Formula; Symmetry; Method; States at the Fermi level per eV per atom of its element (Ta 5d); States at the Fermi level per eV per atom of its element (Mo 4d); States at the Fermi level per eV per atom of its element (Co 3d)
Ta3MoCo2; Fmm2; r²SCAN; 0.71; 0.82; 0.51